Simulation summary

With QSGW, we obtain for Sr2RhH5 (space group I4mm) a QSGW direct band gap of 2.15 eV.